First-principles data

Cr(In) in glassy InGaZnO4 (⟨…⟩ over sites) was studied in HSE06 (remark: this method missed its lab check; a learned potential made the glass), where its vertical level above valence band (charge -1 to 0) equals 1.95 eV and its vertical level below conduction band (charge -1 to 0) equals 0.77 eV.
The point defect Cl(O) in amorphous Si40N40O20 (mean value for the sites sampled) was studied in HSE06 (remark: this method missed its lab check in oxides; a learned potential made the glass), where its vertical level above valence band (charge 0 to +1) equals 0.90 eV and its vertical level below conduction band (charge 0 to +1) equals 3.79 eV.